{"formula": "orthorhombic MnFePt2Ni4", "sg": "Pmm2", "case": "+1.6% biaxial strain parallel to (001), zero out-of-plane strain", "xc": "DFT (PBEsol)", "calculated band gap Eg [eV]": 0.0}